Simulation summary

silicon monotelluride (Cm); r²SCAN + spin-orbit coupling (remark: The undoped crystal's own electrons and holes change the coefficient by 10 μV/K or more up to 10¹⁸ per cm³ at 600 K and up to 10¹⁹ at 900 K, and the second set's often at heavier doping and lower temperature too. Those values, of which some even have their sign reversed, hang on the gap, and on giving electrons and holes the same relaxation time. r2SCAN usually makes a gap too narrow. HSE06 gives these bands a gap of 0.92 eV); undoped Seebeck coefficient at room temperature in the density-of-states scattering model -643 uV/K; undoped Seebeck coefficient at 600 K in the density-of-states scattering model -263 uV/K; undoped Seebeck coefficient at 900 K in the density-of-states scattering model -146 uV/K